## epitaxial BaO on Si(001), with 4 added O atoms
r²SCAN with dielectric-dependent hybrid r²SCAN band edges results
remark: this method failed its lab check
valence-edge offset (barrier for holes): 1.48 eV
CBM of BaO above the VBM of Si: 2.66 eV

## amorphous Sr0.6P0.4O1.6 on 4H-SiC
r²SCAN with hybrid band edges results
remark: a learned potential made the glass
valence-edge offset (barrier for holes): 1.75 eV

## single-layer PbI2/Ni(111)
r²SCAN+rVV10 with HSE06 band edges results
remark: this method failed a lab check: a barrier's change between two contacts, against spectra
p-type Schottky barrier height: 2.774 eV

## a-ZrO2 with a largely disordered NiPb overlayer
r²SCAN with HSE06 band edges results
remark: a learned potential made the glass; doubtful
p-type Schottky barrier height: 3.914 eV